Calculated properties

With r²SCAN+U, we obtain for orthorhombic MnGdO3 a maximum local moment m_max of 6.85 Bohr magnetons, a J_s of 0.60 T and an energy change from FM to the most stable non-FM ordering of -11 meV per magnetic atom.
Calculations on CoSi2 on ZnSe(001) with r²SCAN with HSE06 band edges (remark: this method failed a lab check: a barrier's change between two contacts on one III–V crystal; this method failed a lab check: a barrier's change between two nitrides or other such compounds on Si or Ge) yield an electron Schottky barrier of 1.09 eV and a hole Schottky barrier of 1.20 eV.
With r2SCAN meta-GGA, we obtain for GaRhRuHf [No. 216] a rigidity modulus of 108 GPa, a Young's modulus (Y) of 277 GPa, a Poisson coefficient of 0.29, a theoretical density of 12.4 g/cm3, a bulk modulus B of 216 GPa and an A_U of 0.00.
Calculations on GaSrLiN2 [No. 12] with r2SCAN meta-GGA yield a root-mean-square displacement of Li along one axis at 0 K of 0.079 Å, a root-mean-square displacement of Sr along one axis at 0 K of 0.042 Å, a root-mean-square displacement of Ga along one axis at 0 K of 0.037 Å and a root-mean-square displacement of N along one axis at 0 K of 0.057 Å.
Calculations on LaY2Ru2 [P4/mbm] with r2SCAN meta-GGA yield a La 5d PDOS at E_F (states/eV/La atom) of 0.48, a La 4f PDOS at E_F (states/eV/La atom) of 0.049, an Y 4d PDOS at E_F (states/eV/Y atom) of 0.34 and a Ru 4d PDOS at E_F (states/eV/Ru atom) of 0.28.
With r²SCAN with HSE06 band edges, we obtain for a titanium vacancy defect (VTi) in Ti2HfCaO7 [No. 2] (2i site at (0.08, 0.48, 0.25)) a 300 K emission peak width (FWHM) for capture of a CBM electron by the 0 charge state of 0.71 eV.
With r2SCAN meta-GGA, we obtain for O3-NaRhO2 [R-3m] an optical permittivity ε_opt of 5.84, a phonon contribution to the static permittivity of 3.53, an index of refraction of 2.42, a birefringence of 0.799, an optical reflectivity at photon energies below E_g of 0.172 and a clamped-ion polarisability of 6.33 Å³ per formula unit.
Calculations on NbTi4La3Ba3O18 [No. 160] with r2SCAN meta-GGA yield an effective hole mass parallel to the ab plane of 3.3 m_0 and a m_h* (∥ c) of 9.6 m_0.
Calculations on Sn4PdRhSr2 [No. 38] with r2SCAN meta-GGA yield an average Bader volume of Sr of 20.0 Å^3, an average Bader volume of Rh of 23.5 Å^3, an average Bader volume of Pd of 23.3 Å^3 and an average Bader volume of Sn of 28.2 Å^3.
With r2SCAN meta-GGA, we obtain for a random alloy of La3Ni2Rh2Ge4 [Immm] an atomic volume of 19.9 Å³/atom.
Calculations on a neutral chlorine vacancy defect (VCl) in C10H14Cl4CoN4 [No. 15] (at (0.1, 0.05, 0.63), Wyckoff 8f, μ_Cl at the Cl-rich limit) with r²SCAN+rVV10 yield an energy of formation with atoms fixed at their unrelaxed positions of 3.83 eV and a total magnetic moment change ΔM of -1 Bohr magnetons.
Calculations on scheelite-type ScVO4 [I41/a] (at 600 K) with r2SCAN meta-GGA yield a heat-carrier mean free path (median) of 2.8 nm, a median group velocity v_g of the heat carriers of 3.3 km s⁻¹ and a median relaxation time of heat-carrying phonons of 0.79 ps.
With r2SCAN meta-GGA, we obtain for LiSrMgAu2 [I-4m2] an unscreened free-carrier plasma energy ħω_p of 4.99 eV, a minimum principal-axis bare plasma energy ħω_p,min of 4.51 eV, a ħω of the lowest plasmon of 7.61 eV, a −Re(ε)/Im(ε) at a wavelength of 633 nm of 0.87, a total solar absorptance of an opaque surface of 28 % and a daylight transmittance of a 10 nm film of 41 %.
Calculations on Ba2NiTe3O12 [R-3m] with r²SCAN+U yield an EFG V_zz (Ba) of 1.94 ×10²¹ V/m², a η of the EFG at Ba of 0.00, a Ba quadrupolar coupling constant C_Q (absolute value) of 11.1 MHz, a highest ν_NQR(Ba) of 5.54 MHz, an EFG V_zz (Ni) of 1.11 ×10²¹ V/m² and a η of the EFG at Ni of 0.01.
With HSE06 hybrid DFT, we obtain for Al4Cu4Mo3V [No. 107] (under 16 GPa) a computed band gap E_g of 0.00 eV.
With EAM (force field), we obtain for Al5Co2Ti [No. 139] (remark: doubtful: it relaxed to a cell whose proportions differ from the given one's by over 8%; without LO-TO splitting) an ω_max(Γ) of 305 cm^-1.
Calculations on V6Fe4Mg3O24 [No. 2] with r²SCAN+U yield a formation energy from the elements of -2.32 eV/atom.
Calculations on Ru3CrP2 [No. 26] with r2SCAN meta-GGA yield a plasma frequency ω_p of 1.52 eV, an RMS Fermi velocity of 1.43 ×10⁵ m/s, a ρ_0λ product of 32.8 ×10⁻¹⁶ Ω m², an ω_p,min of 1.19 eV, a maximum plasma frequency of 1.68 eV and an electrical resistivity times electron mean free path (ρ·λ) for transport along the best axis of 27.8 ×10⁻¹⁶ Ω m².
With r2SCAN meta-GGA, we obtain for InSc2Na3S6 [No. 12] an electron effective mass for density of states calculations of 1.8 m_0, a N_C (300 K) of 6.2e+19 cm^-3, a ΔE to next CB of 0.62 eV, a hole mass of 1.2 m_0, a density of states effective mass of holes of 2.3 m_0 and an effective DOS N_v (T = 300 K) of 8.9e+19 cm^-3.
With a learned potential, we obtain for amorphous Si90Al10 oxide a mass per unit volume of 2.205 g/cm3, an atomic density (N) of 66.198 atoms/nm³ and an average cation coordination number of 3.997.
Calculations on conduction-band electrons in ZnCu2Sr2O2Se2 [No. 139] with r²SCAN + spin-orbit coupling yield a Seebeck coefficient α for a doping density of 1e+18/cm³ at 300 K of -277 μV/K, a Seebeck coefficient α for a doping density of 1e+19/cm³ at 300 K of -110 μV/K and a Seebeck coefficient α for a doping density of 1e+20/cm³ at 300 K of -30 μV/K.
Calculations on BiZr2Se6 [C2/m] with r²SCAN+rVV10 yield an EFG V_zz (Zr) of 1.19 ×10²¹ V/m², a η of the EFG at Zr of 0.77, a Zr quadrupolar coupling constant C_Q (absolute value) of 5.07 MHz, a highest ν_NQR(Zr) of 1.39 MHz, an EFG V_zz (Bi) of 15.7 ×10²¹ V/m² and a η of the EFG at Bi of 0.64.
With r²SCAN + spin-orbit coupling, we obtain for holes in LaPdSb [P63/mmc] (remark: The undoped crystal's own electrons and holes change the coefficient by 10 μV/K or more up to 10²⁰ per cm³ at 300 K, up to 10²⁰ at 600 K and up to 10²⁰ at 900 K, and the second set's often at heavier doping and lower temperature too. Those values, of which some even have their sign reversed, hang on the overlap, and on giving electrons and holes the same relaxation time) a maximum PF/τ at 300 K of 1.9 ×10¹⁰ W/(m K² s), a maximum PF/τ at 600 K of 5.9 ×10¹⁰ W/(m K² s) and a maximum PF/τ at 900 K of 9.9 ×10¹⁰ W/(m K² s).
With r²SCAN + spin-orbit coupling, we obtain for conduction-band electrons in Sn4CaSr3O12 [No. 6] a maximum PF/τ at 300 K of 2.6 ×10¹⁰ W/(m K² s), a maximum PF/τ at 600 K of 7.2 ×10¹⁰ W/(m K² s) and a maximum PF/τ at 900 K of 13 ×10¹⁰ W/(m K² s).
Calculations on Pd2ZnAl8 [C2/m] with r2SCAN meta-GGA yield an Im ε_inter at ħω = 0.5 eV of 64, an Im ε_inter at ħω = 0.75 eV of 58, an Im ε_inter at ħω = 1 eV of 49, an Im ε_inter at ħω = 1.25 eV of 50, an Im ε_inter at ħω = 1.5 eV of 49 and an Im ε_inter at ħω = 2 eV of 37.
With r2SCAN meta-GGA, we obtain for In4PtLa [No. 63] an Im ε_inter at ħω = 3 eV of 13 and an Im ε_inter at ħω = 5 eV of 6.7.
Calculations on AlRuCoGe [No. 216] with r2SCAN meta-GGA yield a reflectivity at 450 nm of 49 %, a reflectivity at 550 nm of 47 %, a reflectivity at 633 nm of 48 % and a reflectivity at 650 nm of 49 %.
Calculations on Zn3Ag2Ba [No. 63] with r2SCAN meta-GGA yield a (ρλ)_max (worst transport axis) of 18.3 ×10⁻¹⁶ Ω m².
With r2SCAN meta-GGA, we obtain for SnIn3Rh4 [No. 139] an EFG V_zz (Rh) of 1.71 ×10²¹ V/m², a η of the EFG at Rh of 0.89, an EFG V_zz (Sn) of -3.59 ×10²¹ V/m² and a η of the EFG at Sn of 0.00.
With HSE06 hybrid DFT, we obtain for C8H14N4O [No. 2] a computed E_g^dir of 4.15 eV and a computed band gap with SOC of 4.11 eV.
With r2SCAN meta-GGA, we obtain for NaAgPdSe2 [Cmc21] an E above hull of 20 meV atom⁻¹, a cohesive energy E_c of 3.21 eV/atom and a theoretical density of 6.28 g/cm3.
Calculations on a nanosheet of Mo5S6Se4 [No. 8] (1-layer slab) with r²SCAN+D3(BJ)-ATM yield a surface ionization potential (IP) of 5.87 eV.